Computed values

With r2SCAN, we obtain for DyBO3 (dysprosium borate) [#167] (remark: 4f moments left out) a total magnetic moment of 0.00 μB per formula unit.

Calculations on the cesium gold telluride Cs3AuTe [#36] with PBE yield a total magnetic moment of 0.00 μB per formula unit.